DFT results

DD-r²SCANH with spin-orbit coupling predicts that O6TaTlW in Ima2 has an excess of the least direct gap over the band gap by DD-r2SCANH of 0.03 eV.
DD-r²SCANH with spin-orbit coupling predicts that Br4KTl in P212121 has an excess of the least direct gap over the band gap by DD-r2SCANH of 0.00 eV.
DD-r²SCANH with spin-orbit coupling predicts that P2SnZn in P-4m2 has an excess of the least direct gap over the band gap by DD-r2SCANH of 0.07 eV.
DD-r²SCANH with spin-orbit coupling predicts that Al4As4CdS in R3m has an excess of the least direct gap over the band gap by DD-r2SCANH of 0.15 eV.
DD-r²SCANH with spin-orbit coupling predicts that Al4Cu6Mg3Se16Zn4 in P1 has an excess of the least direct gap over the band gap by DD-r2SCANH of 0.00 eV.
DD-r²SCANH with spin-orbit coupling predicts that FInO3Te in Pnma has an excess of the least direct gap over the band gap by DD-r2SCANH of 0.00 eV.